Crystal  Space group  Theory  Linear specific heat coefficient γ [mJ/(mol K²)]
LaNi₂PN  Cmcm, no. 63  PBEsol+DMFT  9.800